First-principles data

Formula, Symmetry, Theory, Heat capacity at constant volume (50 K) [J/(mol K)], Heat capacity at constant volume (100 K) [J/(mol K)], Heat capacity at constant volume (200 K) [J/(mol K)], Heat capacity at constant volume (298 K) [J/(mol K)], Heat capacity at constant volume (600 K) [J/(mol K)], Heat capacity at constant volume (1000 K) [J/(mol K)], lab value
zirconium iron phosphide (ZrFeP), "Pnma, no. 62", r²SCAN, 10.8, 35.1, 59.1, 66.9, 72.6, 74.1, -
linnaeite (Co3S4), -, r²SCAN, 15.4, 61.6, 126.0, 149.8, 168.0, 172.2, -
palladium vanadium sulfide (Pd3V2S8), "P-3m1, no. 164", r2SCAN+rVV10, 77, 157, 246, 282, 312, 320, -
Co3MnO8, R-3m, r2SCAN+U+rVV10, 16, 49, 139, 202, 269, 288, -
A15 CoV3, -, r²SCAN, 9.2, 43.6, 78.8, 89.2, 97.2, 98.8, -
scandium iron silicide (ScFeSi), "Pnma, no. 62", r²SCAN, 9.0, 33.0, 57.9, 66.3, 72.6, 74.1, -
iron uranium sulfide (FeU2S5), "C2/c, no. 15", r²SCAN, 52.8, 116.0, 169.6, 184.8, 196.0, 198.4, -
apatite-type Ba5As3O12Cl, -, r²SCAN, 130, 248, 359, 418, 487, 510, -
B2 CoTi, "Pm-3m, no. 221", r²SCAN, 6.6, 25.2, 41.2, 45.6, 48.8, 49.4, -
Ce2SiO4Te, "Pbcm, no. 57", r2SCAN+U, 40.8, 84.0, 130.4, 155.2, 184.0, 193.6, -
thallium silver thorium selenide (TlAgThSe3), "Cmcm, no. 63", r2SCAN+rVV10, 79.8, 121.2, 141.6, 145.8, 148.8, 149.4, -
cesium lutetium fluoride (Cs2LuF5), "C2/m, no. 12", r²SCAN, 79.2, 128.8, 168.0, 183.2, 195.2, 197.6, -
thallium terbium sulfide (TlTbS2), "R-3m, no. 166", r2SCAN+rVV10, 40.4, 68.4, 89.2, 94.4, 98.4, 99.2, -
BaFrSbS4, "P2_1/m, no. 11", r2SCAN+rVV10, 76.3, 118.3, 151.2, 162.4, 171.5, 173.6, -
BiCdO3, R3, r²SCAN, 27.0, 56.0, 91.0, 106.0, 119.5, 122.5, -
GaBa2SbS5, "Pnma, no. 62", r2SCAN+rVV10, 75.6, 141.3, 192.6, 208.8, 220.5, 223.2, -
BaO4, "P2_1/c, no. 14", r²SCAN, 37.5, 73.5, 97.0, 104.5, 115.5, 120.5, -
smirnite (Bi2O5Te), -, r2SCAN+rVV10, 52.8, 96.0, 141.6, 164.8, 188.8, 195.2, -
Cs2SeBr4, "I4/mmm, no. 139", r2SCAN+rVV10, 111.3, 151.2, 168.0, 171.5, 173.6, 174.3, -
Na3GaS3, P21/c, r²SCAN, 51.8, 107.8, 149.1, 161.7, 171.5, 173.6, -
ordered AlSb0.5As0.5, "P-4m2, no. 115", r2SCAN+rVV10, 12.6, 25.2, 39.6, 44.6, 48.4, 49.4, -
lanthanum silver bismuth sulfide (La2AgBiS5), "Pnma, no. 62", r²SCAN, 79.2, 147.6, 198.0, 211.5, 221.4, 223.2, -
MnPF, "P-1, no. 2", r²SCAN, 13.2, 35.1, 58.5, 66.6, 72.6, 74.1, -
RbGa3Se2O6F6, "P6_3mc, no. 186", r²SCAN, 77, 167, 292, 355, 418, 437, -
CoCs2SiO4, "Cmc2_1, no. 36", r2SCAN+U, 56.0, 92.0, 132.0, 155.2, 184.0, 193.6, -
Bi2GdO4Br, "P4/mmm, no. 123", r²SCAN, 53.6, 96.8, 148.8, 172.0, 192.0, 196.8, -
scandium gold silicide (ScAuSi), "P-6m2, no. 187", r²SCAN, 19.8, 42.3, 62.4, 68.7, 73.2, 74.1, -
Co-Fe-Al compound Co2FeAl, "P4/mmm, no. 123", r²SCAN, 8.0, 38.8, 75.6, 87.6, 96.4, 98.4, -
potassium chromium fluoride (KCrF3), "C2/m, no. 12", r2SCAN+U, 32.5, 68.5, 99.5, 111.0, 121.0, 123.5, -
perovskite-type RbNbO3, Amm2, r²SCAN, 16.5, 46.0, 82.5, 99.5, 117.0, 121.5, -
wulfenite (MoPbO4), "I4_1/a, no. 88", r²SCAN, 37.8, 67.8, 100.2, 117.0, 138.0, 145.2, heat capacity 123.4 J/(mol K) (298 K)
zirconium niobium carbide (Zr4NbC5), "I4/mmm, no. 139", r²SCAN, 18, 68, 145, 188, 231, 242, -